{"formula": "cubic Ta3Ru", "sg": "Pm-3n, cubic", "xc": "rev-vdW-DF2", "ΔHf [eV per atom]": -0.27}